Simulation summary

compound  space group  functional  result
rutile chromium dioxide  #136  r2SCAN  nearest-neighbour Cr–O distance 1.88 Å
LaMoO4F  C2/m  r2SCAN  nearest-neighbour Mo–O distance 1.74 Å; nearest-neighbour La–F distance 2.34 Å
Ir6Ta7  #166  r2SCAN  nearest-neighbour spacing d(Ir–Ir) 2.59 Å; nearest-neighbour Ta–Ir distance 2.62 Å; nearest-neighbour spacing d(Ta–Ta) 2.64 Å
PuNa2KI6  #146  r²SCAN+rVV10  nearest-neighbour Pu–I distance 3.11 Å; nearest-neighbour Na–I distance 3.14 Å; nearest-neighbour K–I distance 3.39 Å
Ti2Hf4C3P3  #15  r2SCAN  nearest-neighbour Ti–C distance 2.24 Å; nearest-neighbour Hf–C distance 2.30 Å; nearest-neighbour Ti–P distance 2.54 Å